r2SCAN+rVV10 gives monoclinic Tb2NBr3 [C2/m] (remark: 4f moments left out) a total magnetic moment per formula unit of 0.00 μB.
r2SCAN+rVV10 predicts that LiSn2O3(OH)3 [P1] has a total magnetic moment of 0.00 μB per formula unit.
r2SCAN+rVV10 gives tetragonal SnGeO4 [P-42_1m] a net moment of 0.00 μB/formula unit.
r2SCAN+rVV10 predicts that trigonal MgHgUI6 [P312] has a magnetic moment per formula unit of 2.00 μB.